First-principles data

compound	symmetry	system	method	remark	result
Ca2Pd4GaSb3	No. 115	-	r2SCAN	-	calculated fundamental gap including spin–orbit effects 0.00 eV
ScMgZn6	No. 38	-	r2SCAN	-	bare Drude plasma energy 5.37 eV; lowest bare plasma energy over all polarisations 5.01 eV; first (lowest) plasmon energy 12.88 eV; localised surface plasmon Q factor (−ε1/ε2) for 633 nm light 0.41; absorptance averaged over the solar spectrum in the opaque limit 30 %; T_lum (film thickness 10 nm) 18 %
Ag2GaBO4	No. 82	Be-on-B substitution (Be_B)	r2SCAN with HSE06 band edges	further charges may be stable	zero-phonon line for electron capture in charge state 0 0.87 eV; Franck–Condon shift for electron capture at charge 0 0.78 eV; mean phonon energy ħω for electron capture at q = 0 54 meV; classical electron capture barrier ΔEb (initial charge 0) 0.00 eV
LaBiSnO6	No. 163	at 600 K	r2SCAN	-	median phonon mean free path for heat conduction 17 nm; thermal-conductivity-weighted median phonon group velocity 2.4 km s⁻¹; thermal-conductivity-weighted median phonon lifetime 6.4 ps
Pd8AuGa2	No. 71	-	r2SCAN	-	bare Drude plasma energy 4.11 eV; lowest bare plasma energy over all polarisations 3.90 eV; localised surface plasmon Q factor (−ε1/ε2) for 633 nm light 0.44; absorptance averaged over the solar spectrum in the opaque limit 35 %; T_lum (film thickness 10 nm) 24 %; bandwidth of hyperbolic dispersion 0.00 eV
Rb2CdTiS4	No. 59	-	HSE06	-	calculated smallest direct band-gap energy Eg,dir 2.88 eV; calculated fundamental gap including spin–orbit effects 2.81 eV
Sc2MgIn5	Pbam	-	r2SCAN	-	G 40.8 GPa; Young's modulus E 101 GPa; lateral contraction ratio ν 0.24; density 6.45 g/cm3; bulk modulus 66.2 GPa; universal anisotropy index (5G_V/GR + KV/KR − 6) 0.03
LaRhGa4Ge2	No. 123	-	r2SCAN	-	colour parameter L* 80; a* 3; b* coordinate in CIELAB colour space 2; C* value in CIELAB color space 4